{"formula": "Al1 Pt2 Si1 Sr1", "sg": "I4̄m2", "xc": "r²SCAN", "absolute value of the nuclear quadrupole coupling constant of aluminum [MHz]": 1.72, "Al NQR frequency ν_NQR (highest line) [MHz]": 0.517, "principal EFG component Vzz at the Si site [×10²¹ V/m²]": -1.43, "asymmetry parameter of the electric field gradient at Si": 0.00}
{"formula": "Br6 Pb1 Rb1 Sb1", "sg": "P312", "xc": "r²SCAN+rVV10", "absolute value of the nuclear quadrupole coupling constant of bromine [MHz]": 145, "Br NQR frequency ν_NQR (highest line) [MHz]": 80.9}
{"formula": "Au1 Ca1 Sc1 Se3", "sg": "P2₁/m", "xc": "r²SCAN", "absolute value of the nuclear quadrupole coupling constant of scandium [MHz]": 4.17, "Sc NQR frequency ν_NQR (highest line) [MHz]": 0.822}
{"formula": "Gd1 Lu1 O3", "sg": "Pnma", "xc": "r²SCAN", "absolute value of the nuclear quadrupole coupling constant of lutetium [MHz]": 982, "Lu NQR frequency ν_NQR (highest line) [MHz]": 205}